| Compound | Symmetry | Functional | Remark | Total spin moment [μB per formula unit] |
|---|---|---|---|---|
| Ag2Sr3H9 | P-3m1, No. 164 | GGA-PBEsol | - | 0.00 |
| Co4NiCu2 | C2/m | HSE | another spin order may be lower | 9.04 |
| Co2CuAl | I4/mmm | r²SCAN | the magnetic order is undecided | 2.87 |
| HfMnSr2O6 | C2/m, No. 12 | r²SCAN+U | - | 0.00 |
| MnSrN | P42/mmc, No. 131 | r²SCAN | - | 0.00 |
| Ni3Au3Pd2 | C222 | GGA-PBEsol | another spin order may be lower | 1.85 |
| FeCo2Pd | P3m1 | DFT-LDA | another spin order may be lower | 6.15 |
| SnTl4Se3S | P-1, No. 2 | r²SCAN | - | 0.00 |
| BiBaNa | F-43m, No. 216 | r²SCAN | - | 0.00 |
| PdCoCrSrP3 | Pnnm, No. 58 | r²SCAN | - | 0.00 |
| Na2Mg(CO3)2 | R-3 | PBE0 | - | 0.00 |
| AlAu6Si | C2/c, No. 15 | r²SCAN | - | 0.00 |
| K2ZnN4 | I4/m, No. 87 | r²SCAN+rVV10 | - | 0.00 |
| BaSr2Fe2SnO9 | P-3m1 | PBEsol+SOC | another spin order may be lower | 7.77 |
| IrLaO4 | P21/c, No. 14 | r²SCANh | - | 0.00 |
| MoAl2F9 | P-3m1, No. 164 | r²SCAN+U | - | 0.00 |
| SnCo3Fe4Mn2 | R3m, No. 160 | GGA-PBE | - | 19.14 |
| BiNiSe | P213 | r²SCAN | the magnetic order is undecided | 0.13 |
| EuBaSi4 | P-3m1, No. 164 | LDA (VWN) | other calculations of this phase find no net moment | 6.86 |
| Co4Fe3CrMn3Si5 | R3m, No. 160 | GGA-PBEsol | doubtful; another spin order may be lower | 11.00 |
| MnFe4Co2Pt | I4/mmm | rVV10 | another spin order may be lower | 17.75 |
| VTlTeO6 | Cc, No. 9 | r²SCAN+U | - | 0.00 |
| Sn6Ge16IrSbO48 | P1, No. 1 | r²SCANh | - | 0.00 |
| NiPd2 | Immm, No. 71 | GGA-PBEsol | - | 1.47 |